First-principles data

Formula & Space group & Case & Theory & Remark & Result \\
\hline
Zn3Te2Se & Cc & holes & HSE06 with spin–orbit coupling & - & highest power factor over relaxation time (300 K) 6.0 ×10¹⁰ W/(m K² s); highest power factor over relaxation time (600 K) 17 ×10¹⁰ W/(m K² s); highest power factor over relaxation time (900 K) 31 ×10¹⁰ W/(m K² s) \\
FeCoGaSi & F4̄3m, no. 216 & - & r²SCAN & - & theoretical band gap 0.00 eV \\
In3Al2N4Sb & R3m & at 4.5 GPa & r²SCAN & - & density of states within about 0.2 eV of the Fermi level 0.127 states/eV per atom \\
Ag2ZnSiSe4 & I-4 & - & r²SCAN & - & percent change of axes for 1 percent of volume (a) 0.27; percent change of axes for 1 percent of volume (c) 0.47 \\
NaLi₃Be₂S₄ & Cm, no. 8 & - & r²SCAN & - & volume 15.8 Å³/atom \\
Cs₂IF₇ & C2/c, no. 15 & - & r²SCAN & - & electron density of states mass 5.9 m_e; effective density of conduction states at 300 K 3.6e+20 per cm³; distance to the next conduction band 0.14 eV; hole mass 20 m_e; hole density of states mass 23 m_e; effective density of valence states at 300 K 2.8e+21 per cm³ \\
Sr₅W₂N₇ & P1̄, no. 2 & - & r²SCAN & - & elastic constant (C44) 34.8 GPa; elastic constant (C55) 27.1 GPa; elastic constant (C66) 39.7 GPa; elastic constant (C14) 6.1 GPa; elastic constant (C15) 10.4 GPa; elastic constant (C16) -7.0 GPa \\
Cr2SnC & R3m & - & r²SCAN & - & density of states within about 0.2 eV of the Fermi level 0.559 states/eV per atom; mean Fermi velocity 2.908 10⁵ m/s; spin polarisation near the Fermi level 39.51 %; shear modulus (Hill average) 69.70 GPa; Young's modulus (Hill average) 169.8 GPa; elastic constant C11 228.6 GPa \\
BaZr₄(PO₄)₆ & R3̄, no. 148 & Ba self-interstitial (Baᵢ) & r2SCAN with HSE06 band edges & further charges may be stable & emission width at 300 K (hole capture at charge +1) 0.58 eV \\
AgInSiSe₄ & I4̄, no. 82 & - & r2SCAN+rVV10 shifted to the HSE06 gap & - & refractive index at long wavelengths 2.65; electronic permittivity 7.00; refractive index at 589 nm 2.90; birefringence at long wavelengths 0.055; birefringence at 589 nm 0.038; onset of direct absorption at 1 per μm 2.42 eV \\
Sc₂Cd & I4/mmm, no. 139 & - & GGA-PBEsol & - & density of states within about 0.2 eV of the Fermi level 1.589 states/eV per atom; mean Fermi velocity 2.361 10⁵ m/s \\
Sr3SnTe4 & P4/mmm & holes & HSE06 with spin–orbit coupling & - & Seebeck coefficient at 600 K (doping 1e+18 per cm³) 483 μV/K; Seebeck coefficient at 600 K (doping 1e+19 per cm³) 286 μV/K; Seebeck coefficient at 600 K (doping 1e+20 per cm³) 110 μV/K; Seebeck coefficient at 600 K (doping 1e+21 per cm³) 71 μV/K \\
Ba2Cu2TeSF2 & P4mm & - & r²SCAN & - & formation energy -2.19 eV/atom \\
Cmcm Fe3Al2Si4(001) on R-3m Tl2O(0001) & - & - & r2SCAN+rVV10 with HSE06 band edges & this method failed a lab check: a barrier's change between two metals on one substrate & electron barrier -0.24 eV; hole barrier 1.20 eV \\
anatase-type zirconium(IV) oxide(110) surface & - & film 7.1 angstroms in thickness & r²SCAN & - & mean distance to the nearest neighbour 2.001 Å; distance between the film's outermost nuclei 5.876 Å; shortest distance between two atoms 1.941 Å \\
FeAl₂(PO₄)₃ & P1, no. 1 & - & HSE & - & theoretical band gap 4.63 eV \\
Heusler Co₂MnGe & - & - & r²SCAN & - & interband ε2 (0.5 eV) 23; interband ε2 (0.75 eV) 11; interband ε2 (1 eV) 9.6; interband ε2 (1.25 eV) 8.2; interband ε2 (1.5 eV) 7.7 \\
Zr₃S₄Se₂ & C2/m, no. 12 & - & r2SCAN+D3(BJ) & - & theoretical smallest direct gap 0.884 eV \\
Mg₂HfIr₃ & Cmmm, no. 65 & - & r²SCAN & - & unscreened plasma energy of free electrons 5.69 eV; lowest plasmon 18.52 eV; plasmonic quality −ε1/ε2 at 633 nm 0.27; sunlight absorbed by an opaque piece 41 %; daylight through a 10 nm film 28 %; width of hyperbolic range 0.00 eV \\
Ac₂N₂Se & C2/c, no. 15 & - & HSE & - & theoretical band gap 1.39 eV \\
VNiP₂ & Pnma, no. 62 & - & r²SCAN & - & volume 12.2 Å³/atom \\
CsTlB₂I₈ & R3̄, no. 148 & - & r2SCAN+rVV10 & - & formation energy -0.48 eV/atom \\
AgAu₂SiTe₄ & I4̄2m, no. 121 & - & r2SCAN+rVV10 & - & field gradient Vzz (Ag) 4.92 ×10²¹ V/m²; field gradient's asymmetry (Ag) 0.00; field gradient Vzz (Si) 0.11 ×10²¹ V/m²; field gradient's asymmetry (Si) 0.00; field gradient Vzz (Te) 34.2 ×10²¹ V/m²; field gradient's asymmetry (Te) 0.50 \\
Ta₃As & I4̄, no. 82 & - & r²SCAN & - & states at Fermi level with spin-orbit coupling 0.46 per eV per atom \\
Sr₃MgRh₃ & Cmcm, no. 63 & - & r²SCAN & - & elastic constant (C44) 23.5 GPa; elastic constant (C55) 26.9 GPa; elastic constant (C66) 28.6 GPa \\
AgMn₇O₁₂ & Im3̄, no. 204 & - & HSE & - & theoretical gap of one spin 3.75 eV \\
trigonal hafnium ditelluride (0001) grown on cementite-type Cr₃C (010) & - & - & r2SCAN+rVV10 & - & work of separation 1.95 J/m²; shortest distance across 2.55 Å; contact potential 0.0814 eV \\
TiNbMoAl & P4mm, no. 99 & - & GGA-PBEsol & - & lowest optical phonon at the zone centre (negative if imaginary) 156.4 cm⁻¹; resistivity from phonons at 300 K (in the basal plane) 21.28 μΩ cm; resistivity from phonons at 300 K (along c) 29.27 μΩ cm; electron-phonon coupling constant λ 0.201; electrons' mean free path at 300 K 10.45 nm \\
Na₃Ca₂RuO₆ & C2/m, no. 12 & - & r²SCAN & - & volume 12.5 Å³/atom \\
Ni₂RuZnN & P4/mmm, no. 123 & - & r²SCAN & - & states at the Fermi level 0.49 per eV per atom \\
BaNbS₃ & P6₃/mmc, no. 194 & - & r²SCAN & - & elastic constant (C11) 85.7 GPa; elastic constant (C12) 34.9 GPa; elastic constant (C13) 22.4 GPa; elastic constant (C33) 157 GPa; elastic constant (C44) 1.6 GPa \\
TaMnO₂F₄ & P4/mmm, no. 123 & superlattice with a 1 + 1 repeat & PBEsol+DMFT & - & theoretical band gap 0.54 eV \\